Calculated properties

According to r2SCAN, ScFe2P2 in I4/mmm has a ρ × λ (worst axis) of 17.8 ×10⁻¹⁶ Ω m². At the r2SCAN level, CeScSi₃ in Cmcm, No. 63 shows a ρ × λ (worst axis) of 48.7 ×10⁻¹⁶ Ω m². At the r2SCAN+rVV10 level, Ca₂NiSi in R3m, No. 160 shows a ρ × λ (worst axis) of 37.7 ×10⁻¹⁶ Ω m². According to r2SCAN+rVV10, Ba₄GaBr₃ in P2/c, No. 13 has a ρ × λ (worst axis) of 76.0 ×10⁻¹⁶ Ω m² and a transport spin polarisation of 16 %. According to r2SCAN, IrAuB in Fddd, No. 70 has a ρ × λ (worst axis) of 36.4 ×10⁻¹⁶ Ω m². At the r2SCAN level, YRhAg₂ in P4/mmm, No. 123 shows a ρ × λ (worst axis) of 36.8 ×10⁻¹⁶ Ω m². At the r2SCAN+rVV10 level, RbEuS₂ in R3̄m, No. 166 shows a ρ × λ (worst axis) of 352 ×10⁻¹⁶ Ω m² and a transport spin polarisation of 100 %. At the r2SCAN level, Zr2CoRh in Pmn21 shows a ρ × λ (worst axis) of 29.4 ×10⁻¹⁶ Ω m². At the r2SCAN level, ScIrAl₂ in Cmcm, No. 63 shows a ρ × λ (worst axis) of 15.4 ×10⁻¹⁶ Ω m². At the r2SCAN level, V₂NiRh in I4/mmm, No. 139 shows a ρ × λ (worst axis) of 6.87 ×10⁻¹⁶ Ω m². At the r2SCAN level, Ba₆In₂O in P2₁/c, No. 14 shows a ρ × λ (worst axis) of 45.3 ×10⁻¹⁶ Ω m² and a transport spin polarisation of 2 %. According to r2SCAN, Fe3Rh4Sn in P4/mmm has a ρ × λ (worst axis) of 37.9 ×10⁻¹⁶ Ω m² and a transport spin polarisation of -26 %. According to r2SCAN+rVV10, SrInBi₄ in Cmcm, No. 63 has a ρ × λ (worst axis) of 23.2 ×10⁻¹⁶ Ω m². According to r2SCAN, La₅Sc₄Sn₄ in I4/m, No. 87 has a ρ × λ (worst axis) of 102 ×10⁻¹⁶ Ω m² and a transport spin polarisation of 48 %. According to r2SCAN, SrCu₄Al₈ in I4/mmm, No. 139 has a ρ × λ (worst axis) of 19.0 ×10⁻¹⁶ Ω m². At the r2SCAN level, Sc₂InC in R3̄m, No. 166 shows a ρ × λ (worst axis) of 190 ×10⁻¹⁶ Ω m². According to r2SCAN, SrPtSn₂ in P2₁/m, No. 11 has a ρ × λ (worst axis) of 28.9 ×10⁻¹⁶ Ω m². At the r2SCAN level, Ca₄Ag₂Zn in R3̄m, No. 166 shows a ρ × λ (worst axis) of 17.7 ×10⁻¹⁶ Ω m². According to r2SCAN, Y2Co5Ni12 in R-3m has a ρ × λ (worst axis) of 15.6 ×10⁻¹⁶ Ω m² and a transport spin polarisation of 72 %. According to r2SCAN, MgZr₃N in Pmmm, No. 47 has a ρ × λ (worst axis) of 34.1 ×10⁻¹⁶ Ω m². At the r2SCAN level, Y₂Ir₃Al in R3̄m, No. 166 shows a ρ × λ (worst axis) of 20.7 ×10⁻¹⁶ Ω m². At the r2SCAN level, SrFeSn₃ in I4mm, No. 107 shows a ρ × λ (worst axis) of 25.1 ×10⁻¹⁶ Ω m² and a transport spin polarisation of 45 %. According to r2SCAN, Fe3Ni3Rh2 in Pmmm has a ρ × λ (worst axis) of 10.8 ×10⁻¹⁶ Ω m² and a transport spin polarisation of 47 %. According to r2SCAN, CaAuAl3 in I4mm has a ρ × λ (worst axis) of 13.7 ×10⁻¹⁶ Ω m². At the r2SCAN level, Pd5PtAu2 in Pbam shows a ρ × λ (worst axis) of 9.16 ×10⁻¹⁶ Ω m². According to r2SCAN+rVV10, ordered TaTe₁.₅Se₀.₅ in P6̄m2, No. 187 has a ρ × λ (worst axis) of 197 ×10⁻¹⁶ Ω m² and a transport spin polarisation of -10 %. At the r2SCAN level, CoNi₂InC in P4/mmm, No. 123 shows a ρ × λ (worst axis) of 15.7 ×10⁻¹⁶ Ω m² and a transport spin polarisation of 44 %. At the r2SCAN level, La₆Pt₅ in C2/m, No. 12 shows a ρ × λ (worst axis) of 26.3 ×10⁻¹⁶ Ω m². According to r2SCAN, CeMo₂Si₂C in P4/mmm, No. 123 has a ρ × λ (worst axis) of 24.5 ×10⁻¹⁶ Ω m². At the r2SCAN level, VMn₂Ru₃ in P4/mmm, No. 123 shows a ρ × λ (worst axis) of 50.1 ×10⁻¹⁶ Ω m². At the r2SCAN level, Ti6PtSb2 in P-62m shows a ρ × λ (worst axis) of 57.6 ×10⁻¹⁶ Ω m². According to r2SCAN, TiNb3In in C2/m has a ρ × λ (worst axis) of 21.2 ×10⁻¹⁶ Ω m².